First-principles data

formula	symmetry	functional	result
monoclinic potassium sodium thorium selenide (K$_{3}$NaTh$_{2}$Se$_{6}$)	C2/m, monoclinic	r2SCAN+rVV10	average Bader volume of K 21.7 Å³; average Bader volume of Na 10.0 Å³; average Bader volume of Th 22.5 Å³; average Bader volume of Se 41.3 Å³
tetragonal Ca-Mg compound Ca$_{2}$Mg$_{3}$	P4/mmm, tetragonal	DFT-r2SCAN	average Bader volume of Ca 18.1 Å³; average Bader volume of Mg 37.0 Å³